formula  symmetry  theory  remark  net moment m per formula unit [μ_B]
Mn2V3O8  C2/m  r2SCAN+U  -  0.00
AlCoNi2C  P4/mmm  HSE06 hybrid DFT  another spin order may be lower  1.78
hafnium pyroarsenate  P63/m  HSE06 hybrid DFT  -  0.00
KB(OH)4  I41/a  r2SCAN+rVV10  -  0.00
Ba2Co3O5 (barium cobalt oxide)  Immm  PBE+U  -  0.00
Sc-Mg-Ru-Cu compound ScMgRuCu  F-43m  r2SCAN meta-GGA  -  0.00
RhPdP (rhodium palladium phosphide)  Pnma  r2SCAN meta-GGA  -  0.00
Fe-Co-Ir-Al compound FeCoIrAl  P4/nmm  r2SCAN meta-GGA  -  5.0